DFT results

compound & symmetry & case & method & result \\
\hline
Na2MnO4 & Cmcm & - & r²SCAN+U & theoretical density 2.91 g/cm3; energy relative to competing phases 60 meV per atom \\
orthorhombic Na$_2$LiAl$_2$P$_3$ & C222$_1$, no. 20 & - & HSE & calculated electronic band gap 1.5 eV \\
Ba2AuTl & Cmcm & - & r²SCAN & theoretical density 8.18 g/cm3; cohesive energy per atom 2.94 eV per atom; Fermi-level density of states 0.786 per eV per atom \\
CdZnSe2 & P-4m2 & - & r²SCAN & theoretical density 5.44 g/cm3; energy relative to competing phases 15 meV per atom; cohesive energy per atom 2.69 eV per atom \\
tetragonal AlBP$_2$ & P-4m2, no. 115 & (110) plane strained biaxially by -1.5% & GGA-PBEsol & bulk modulus K 124 GPa \\
CaAl2GeO6 & C2 & - & NEVPT2 & energy of the ⁴T2 crystal-field band of trivalent chromium 1.95 eV; energy of the ⁴T1(F) ligand-field band of trivalent chromium 2.96 eV \\
Li2BiSb & P4/mmm & - & r²SCAN & heat of formation -0.4 eV per atom \\
tetragonal CsK$_4$Br$_5$ & P4/nmm, no. 129 & - & r²SCAN+rVV10 & heat of formation -2.0 eV per atom \\